DFT results

A (010) slab of InAlPSb (Cc, monoclinic) (t$_{film}$ = 4.2 Å) was studied in HISS+SOC, where its calculated band-gap energy equals 2.5 eV.

Ag$_{2}$HgSnSTe$_{3}$ (Cm, monoclinic) was studied in PBEsol, where its calculated band-gap energy equals 0.0 eV.

Within r2SCAN, AlGa (Amm2, orthorhombic) (3/3 superlattice) is found to have a density of states N(E) averaged over approximately E$_{F}$ ± 0.4 eV of 0.361 states/eV per atom.

Within HSE06, Sr2CuZn2P3 (P63/mmc) is found to have a calculated band-gap energy of 0.8 eV.

Within r2SCAN with HSE06 band edges, hydrogen at an interstitial site in Ba(N$_{3}$)$_{2}$ (P2$_{1}$/m, monoclinic) (growth conditions most conducive to defect formation) is found to have an energy of formation for net charge +1 with the electron chemical potential at the VBM of -0.52 eV, an energy of formation for net charge 0 with the electron chemical potential at the VBM of 1.62 eV and an energy of formation for net charge -1 with the electron chemical potential at the VBM of 5.00 eV.

HfSnPtSe$_{6}$ (R3, rhombohedral) (P = 1 GPa) was studied in HSE06+D3, where its ΔV/V$_{0}$ equals -4.451 %.

Within r2SCAN+U, a random mixed crystal of Gd$_{2}$Mo$_{0.5}$Ti$_{1.5}$O$_{7}$ (I4$_{1}$/a, tetragonal) is found to have a ΔH$_{f}$ of -3.4 eV/atom.

Within r2SCAN+rVV10, Sr$_{5}$Bi$_{2}$OS (P4/mmm, tetragonal) is found to have a distance between the nearest strontium and oxygen atoms of 2.44 angstrom, a distance between the nearest strontium and sulfur atoms of 2.88 angstrom and a distance between the nearest strontium and bismuth atoms of 3.39 angstrom.

Within r2SCAN, YSc$_{2}$Ir$_{9}$ (R$\bar{3}$m, rhombohedral) is found to have a mean atoms-in-molecules (AIM) basin volume for Y of 14.0 Å^3, a mean atoms-in-molecules (AIM) basin volume for Sc of 10.8 Å^3 and a mean atoms-in-molecules (AIM) basin volume for Ir of 18.5 Å^3.

TlYS$_{2}$ (R$\bar{3}$m, rhombohedral) was studied in r2SCAN+rVV10, where its distance to the convex hull equals 0.0 meV/atom, its cohesive energy (E$_{coh}$) equals 4.95 eV/atom, its theoretical density equals 5.76 g/cm3 and its formation energy with SOC equals -1.697 eV/atom.

CaAgP$_{3}$O$_{9}$ (P$\bar{1}$, triclinic) was studied in r2SCAN, where its distance to the convex hull equals 0.0 meV/atom, its cohesive energy (E$_{coh}$) equals 5.27 eV/atom and its theoretical density equals 3.59 g/cm3.

Within r2SCAN+rVV10 shifted to the HSE06 gap, NbI$_{2}$Br$_{2}$ (Immm, orthorhombic) is found to have a calculated energy difference ΔE (absorption onset minus band gap) of 0.28 eV, a direct optical absorption onset E$_{onset}$ at 10 μm⁻¹ of 2.37 eV, a direct absorption coefficient at 589 nm of 0.90 per μm and a maximum theoretical PV efficiency for a 0.5-micrometer-thick absorber (direct absorption only) of 21.3 %.